Formula  Space group  Method  Remark  Result
Zr$_2$NbS$_6$ (zirconium niobium sulfide)  C2/m  r2SCAN+rVV10  -  E$_{hull}$ 53 meV per atom; E$_{coh}$ per atom 5.69 eV/atom; N(E$_F$) 0.33 per eV per atom; unrenormalised electronic heat capacity coefficient 6.93 mJ/(mol K²); crystal density 3.99 g/cm³
Sr-Pt-Ag compound Sr$_5$Pt$_2$Ag  I4/mcm  r²SCAN  -  E$_{hull}$ 2 meV per atom; E$_{coh}$ per atom 3.51 eV/atom; N(E$_F$) 0.62 per eV per atom; unrenormalised electronic heat capacity coefficient 11.68 mJ/(mol K²); crystal density 6.01 g/cm³; E$_{form}$ (SOC) -0.576 eV/atom
Ca-La-Au compound CaLa$_2$Au$_3$  P4/mmm  r²SCAN  -  E$_{hull}$ 55 meV per atom; E$_{coh}$ per atom 4.20 eV/atom; N(E$_F$) 0.69 per eV per atom; unrenormalised electronic heat capacity coefficient 9.78 mJ/(mol K²); crystal density 9.71 g/cm³; E$_{form}$ (SOC) -0.847 eV/atom
Mg-Pd-In compound MgPd$_2$In  Cmcm  r²SCAN  -  E$_{hull}$ 13 meV per atom; E$_{coh}$ per atom 3.77 eV/atom; N(E$_F$) 0.35 per eV per atom; unrenormalised electronic heat capacity coefficient 3.32 mJ/(mol K²); crystal density 8.80 g/cm³
La-Cu compound La$_5$Cu$_3$  P4/mmm  r²SCAN  -  E$_{hull}$ 40 meV per atom; E$_{coh}$ per atom 4.00 eV/atom; N(E$_F$) 0.94 per eV per atom; unrenormalised electronic heat capacity coefficient 17.76 mJ/(mol K²); crystal density 6.62 g/cm³
Ni$_7$Sn$_2$GeAs$_2$  I4/mmm  r²SCAN  -  E$_{hull}$ 70 meV per atom; E$_{coh}$ per atom 4.26 eV/atom; N(E$_F$) 0.30 per eV per atom; unrenormalised electronic heat capacity coefficient 8.4 mJ/(mol K²); crystal density 7.98 g/cm³; E$_{form}$ (SOC) -0.200 eV/atom
PrAgSb$_2$ (praseodymium silver antimonide)  P4/nmm  r2SCAN+rVV10  4f levels left out  E$_{hull}$ 0.0 meV per atom; N(E$_F$) 0.20 per eV per atom; unrenormalised electronic heat capacity coefficient 1.92 mJ/(mol K²); crystal density 7.94 g/cm³; E$_{form}$ (SOC) -0.803 eV/atom
BaLaZn2  P4/mmm  r²SCAN  -  E$_{hull}$ 50 meV per atom; E$_{coh}$ per atom 2.48 eV/atom; N(E$_F$) 0.61 per eV per atom; unrenormalised electronic heat capacity coefficient 5.80 mJ/(mol K²); crystal density 5.65 g/cm³
LaBiIn2Te4  P2/m  r2SCAN+rVV10  -  E$_{hull}$ 113 meV per atom; E$_{coh}$ per atom 3.49 eV/atom; N(E$_F$) 0.03 per eV per atom; unrenormalised electronic heat capacity coefficient 0.56 mJ/(mol K²); crystal density 6.47 g/cm³; E$_{form}$ (SOC) -0.704 eV/atom
La$_2$Si$_3$ (lanthanum silicide)  P$\bar{1}$  r²SCAN  -  E$_{hull}$ 58 meV per atom; E$_{coh}$ per atom 5.08 eV/atom; N(E$_F$) 0.46 per eV per atom; unrenormalised electronic heat capacity coefficient 5.40 mJ/(mol K²); crystal density 4.98 g/cm³
PtGe2  Cmce  r²SCAN  -  E$_{hull}$ 104 meV per atom; E$_{coh}$ per atom 4.72 eV/atom; N(E$_F$) 0.30 per eV per atom; unrenormalised electronic heat capacity coefficient 2.13 mJ/(mol K²); crystal density 10.79 g/cm³; E$_{form}$ (SOC) -0.221 eV/atom
Hf-Ni-Rh-Pd compound HfNiRhPd  Pmmm  r²SCAN  -  E$_{hull}$ 27 meV per atom; E$_{coh}$ per atom 5.84 eV/atom; N(E$_F$) 0.59 per eV per atom; unrenormalised electronic heat capacity coefficient 5.56 mJ/(mol K²); crystal density 12.74 g/cm³; E$_{form}$ (SOC) -0.705 eV/atom
Hf-Ni-Ag compound HfNi$_4$Ag  F$\bar{4}$3m  r²SCAN  -  E$_{hull}$ 18 meV per atom; E$_{coh}$ per atom 4.96 eV/atom; N(E$_F$) 0.62 per eV per atom; unrenormalised electronic heat capacity coefficient 8.70 mJ/(mol K²); crystal density 11.24 g/cm³; E$_{form}$ (SOC) -0.317 eV/atom
Fe-Co-Ir compound Fe$_4$CoIr$_5$  Pmmm  r²SCAN  -  E$_{hull}$ 28 meV per atom; E$_{coh}$ per atom 6.04 eV/atom; N(E$_F$) 0.48 per eV per atom; unrenormalised electronic heat capacity coefficient 11.4 mJ/(mol K²); crystal density 15.59 g/cm³; E$_{form}$ (SOC) -0.137 eV/atom
MgIrAsO6  P-31c  r²SCAN  -  E$_{hull}$ 69 meV per atom; E$_{coh}$ per atom 4.69 eV/atom; N(E$_F$) 0.12 per eV per atom; unrenormalised electronic heat capacity coefficient 2.43 mJ/(mol K²); crystal density 6.79 g/cm³; E$_{form}$ (SOC) -1.513 eV/atom
Ti-Co-Al compound TiCo$_6$Al  P4/mmm  r²SCAN  -  E$_{hull}$ 142 meV per atom; E$_{coh}$ per atom 4.74 eV/atom; N(E$_F$) 0.47 per eV per atom; unrenormalised electronic heat capacity coefficient 8.88 mJ/(mol K²); crystal density 7.73 g/cm³
Am$_6$VO$_{12}$ (americium vanadium oxide)  R$\bar{3}$  r²SCAN  -  E$_{hull}$ 22 meV per atom; E$_{coh}$ per atom 5.89 eV/atom; N(E$_F$) 0.49 per eV per atom; unrenormalised electronic heat capacity coefficient 21.8 mJ/(mol K²); crystal density 10.56 g/cm³; E$_{form}$ (SOC) -3.197 eV/atom
Y-Ag-Au compound Y$_2$AgAu$_6$  C2/m  r²SCAN  -  E$_{hull}$ 99 meV per atom; E$_{coh}$ per atom 4.09 eV/atom; N(E$_F$) 0.44 per eV per atom; unrenormalised electronic heat capacity coefficient 9.36 mJ/(mol K²); crystal density 13.5 g/cm³; E$_{form}$ (SOC) -0.573 eV/atom
Ni2CoSe4  P-1  r²SCAN  -  E$_{hull}$ 70 meV per atom; N(E$_F$) 0.40 per eV per atom; unrenormalised electronic heat capacity coefficient 6.58 mJ/(mol K²); crystal density 6.91 g/cm³
La-Sc-Zr-Pt compound La$_2$ScZrPt$_2$  Ibam  r²SCAN  -  E$_{hull}$ 0.0 meV per atom; E$_{coh}$ per atom 5.78 eV/atom; N(E$_F$) 0.90 per eV per atom; unrenormalised electronic heat capacity coefficient 12.66 mJ/(mol K²); crystal density 8.77 g/cm³; E$_{form}$ (SOC) -0.956 eV/atom
Sc2IrCuGa4  Amm2  r²SCAN  -  E$_{hull}$ 2 meV per atom; E$_{coh}$ per atom 4.49 eV/atom; N(E$_F$) 0.36 per eV per atom; unrenormalised electronic heat capacity coefficient 6.72 mJ/(mol K²); crystal density 7.98 g/cm³; E$_{form}$ (SOC) -0.680 eV/atom
Ir3PtGa4  P4/mmm  r²SCAN  -  E$_{hull}$ 49 meV per atom; E$_{coh}$ per atom 5.26 eV/atom; N(E$_F$) 0.22 per eV per atom; unrenormalised electronic heat capacity coefficient 4.08 mJ/(mol K²); crystal density 15.42 g/cm³; E$_{form}$ (SOC) -0.429 eV/atom
Mg-Cu-Ga compound Mg$_2$CuGa$_8$  P4/mmm  r²SCAN  -  E$_{hull}$ 82 meV per atom; E$_{coh}$ per atom 2.76 eV/atom; N(E$_F$) 0.35 per eV per atom; unrenormalised electronic heat capacity coefficient 9.0 mJ/(mol K²); crystal density 5.84 g/cm³
Bi$_3$RhO$_7$ (bismuth rhodium oxide)  C222$_1$  r²SCAN  -  E$_{hull}$ 44 meV per atom; E$_{coh}$ per atom 4.04 eV/atom; N(E$_F$) 0.46 per eV per atom; unrenormalised electronic heat capacity coefficient 12.0 mJ/(mol K²); crystal density 9.23 g/cm³; E$_{form}$ (SOC) -0.987 eV/atom